* strontium hydroxychloride (Sr(OH)Cl) [#186]: r2SCAN meta-GGA vibrational free energy at 50 K 103 meV/atom, vibrational free energy at 100 K 100 meV/atom, vibrational free energy at 200 K 85 meV/atom, vibrational free energy at 298 K 63 meV/atom, vibrational free energy at 600 K -43 meV/atom, vibrational free energy at 1000 K -235 meV/atom
* Na2C2O4N8·3H2O [#5]: r2SCAN meta-GGA vibrational free energy at 50 K 158 meV/atom, vibrational free energy at 100 K 156 meV/atom, vibrational free energy at 200 K 148 meV/atom, vibrational free energy at 298 K 135 meV/atom, vibrational free energy at 600 K 69 meV/atom, vibrational free energy at 1000 K -63 meV/atom